Within DFT-PBE, Ce₂CoAgIn [Pmc2₁, No. 26] is found to have a unit cell volume of 228.2 Å³ and a number of formula units Z of 2.
Within DFT-HSE06, ScInN2 [Pmc21] is found to have a unit-cell volume of 118.7 Å³ and a number of atoms in the cell of 8.